Calculated properties

Rh4La2Sb3As (No. 115), antimony-121 Mössbauer spectra
functional: r2SCAN meta-GGA
mean isomer shift against InSb: 1.88 mm/s